RhHg2 [P4/mmm] / rev-vdW-DF2 / volume of the unit cell (Z = 1): 64.23 Å³ / volume per atom: 21.41 Å³
cubic Laves phase LaPt2 / r²SCAN / unit cell volume: 478.8 Å³ / number of formula units Z: 8 / volume per atom: 19.95 Å³
ZrPbO4 [I41md] / LDA / unit cell volume (Z = 4): 315.8 Å³
CaSF6 [C2/m] / PBEsol / unit cell volume: 249.7 Å³ / number of formula units Z: 2
spinel CdAl2O4 / HSE06 / volume of the conventional unit cell: 585.8 Å³ / number of atoms in the cell: 56
Hf2Ti2RuIr3 [Amm2] / OFR2 / cell volume: 257.0 Å³ / number of atoms in the cell: 16 / volume per atom: 16.06 Å³
ZrPt2Zn [Fm-3m] / r²SCAN / cell volume: 265.0 Å³ / number of formula units Z: 4 / volume per atom: 16.56 Å³
Fr2K2OBr2 [I4/mmm] / LDA / conventional cell volume (Z = 2): 465.5 Å³
Sr7AgSn8F48 [I4/mmm] / r²SCAN0 / unit cell volume: 2596 Å³ / number of atoms in the cell: 128
PtAl2In2Ga [P-4m2] / r²SCAN-L / cell volume V: 123.6 Å³ / number of formula units Z: 1
TaAl [P-6m2] / LAK / cell volume (Z = 1): 34.96 Å³ / volume per atom: 17.48 Å³
YCrVO7 [P1] / r²SCAN+U / cell volume: 164.7 Å³ / number of atoms in the cell: 10
Sn2Cd6S7Se [P3m1] / SevenNet-0 (machine-learned potential) / unit cell volume: 454.2 Å³ / number of formula units Z: 1
IrGe2 [Fm-3m] / MACE-MPA-0 (machine-learned potential) / volume of the unit cell (Z = 4): 210.0 Å³
MgTiB2O6 [C2/c] / r²SCAN+U / volume of the conventional unit cell: 356.4 Å³ / number of atoms in the cell: 40
Sn2Ge2S7Se [P3m1] / rev-vdW-DF2 / unit cell volume: 261.1 Å³ / number of formula units Z: 1 / volume per atom: 21.75 Å³
LaNi2Cu4 [I4/mmm] / r²SCAN / cell volume V: 197.0 Å³ / number of atoms in the cell: 14 / volume per atom: 14.07 Å³
La3Mg3Ni2 [C2/m] / r²SCAN / volume of the conventional unit cell: 403.8 Å³ / number of atoms in the cell: 16
Y2Zn3Al [Cm] / HSE06 / unit cell volume (Z = 2): 246.0 Å³
α-InI3O9 / SevenNet-0+D3(BJ) (machine-learned potential) / cell volume V: 415.3 Å³ / number of atoms in the cell: 26
TiNbMo5 [Fmm2] / r²SCAN / unit cell volume: 447.3 Å³ / number of atoms in the cell: 28
NbOI2 [C2/m] / SCAN+rVV10 / cell volume V (Z = 4): 432.9 Å³
IrRhAl2 [Fm-3m] / optB88-vdW / volume of the unit cell: 221.1 Å³ / number of formula units Z: 4
BaPt2Zn2 [I4/mmm] / r²SCAN+SOC / unit cell volume (10 atoms): 208.4 Å³